[GW (G₀W₀@PBEsol)] TiAs2O6Cl2 in P-3: computed smallest direct gap = 5.321 eV
[HSE06] TlGaCl2F4 in C2/m: computed smallest direct gap = 2.742 eV
[HSE06] As2 Ba3 Br3 P1 Sr3 in #8, (010) plane strained biaxially by +3.6%, remaining dimensions unchanged: computed smallest direct gap = 2.131 eV
[HSE06] Al1 Ca2 N1 O2 in #36: computed smallest direct gap = 3.624 eV